Computed values

1. Li2ZrF6 in P-31m: DD-PBE0 computed minimum direct band gap 11.96 eV
2. cubic double perovskite Sr2AlNbO6, +0.75% biaxial strain parallel to (111): HISS computed minimum direct band gap 5.361 eV, strain energy 1.715 meV per atom, half-trace of the in-plane stress tensor (compression negative) 3.128 GPa
3. monoclinic LaHS2(010) surface in #11, 13.2 Å thick layer: HSEsol computed minimum direct band gap 3.661 eV
4. orthorhombic Sr2Zn3O5(010) surface in #71, 6.3 Å thick layer: r2SCAN+D3(BJ) computed minimum direct band gap 1.729 eV
5. rhombohedral Ga3AlAs3Sb in #160, -2.4% biaxial strain parallel to (0001): HSE06 hybrid DFT computed minimum direct band gap 0.719 eV, strain energy 14.83 meV per atom, half-trace of the in-plane stress tensor (compression negative) -4.199 GPa
6. orthorhombic Cs2KNaOI2 in #71, -2.4% biaxial strain parallel to (001): HSE06 hybrid DFT computed minimum direct band gap 2.861 eV
7. trigonal Cs2La2SSe3 in #156: HSE06 hybrid DFT computed minimum direct band gap 3.365 eV
8. Sn3MgO4 in Amm2, +1.5% shear strain between [010] and [100]: rVV10 computed minimum direct band gap 2.008 eV
9. monoclinic CsAgCdO2 in #12: vdW-DF3-opt1 computed minimum direct band gap 1.051 eV
10. orthorhombic PbZn3Se2Te2 in #38, same cell size and shape as PbCd3Se2Te2: evGW0@r2SCAN computed minimum direct band gap 1.734 eV
11. rhombohedral In2S2Se in #166: HSE06+D3(BJ) computed minimum direct band gap 1.338 eV
12. trigonal AlB2P3 in #156: HSE06 hybrid DFT computed minimum direct band gap 2.197 eV
13. rhombohedral Mo2SSeTe2 in #160: HSE06 hybrid DFT computed minimum direct band gap 1.192 eV
14. orthorhombic AlBP2 in #31: HSE06 hybrid DFT computed minimum direct band gap 1.396 eV
15. monoclinic Hf2SnSSe5 in #8: M06-HF computed minimum direct band gap 5.482 eV
16. tetragonal BCl in #137, P = 1 GPa: r2SCAN+D3(BJ) computed minimum direct band gap 3.377 eV